Simulation summary

## Nb₂Ti₃Mo₄ (space group P-3m1)
HISS results
unit cell volume: 145.8 Å³
number of atoms in the cell: 9